A (100)-oriented surface of cherepanovite (RhAs) (11.2 Å thick layer) was studied in DFT (r2SCAN), where its surface energy equals 1.61 J/m2.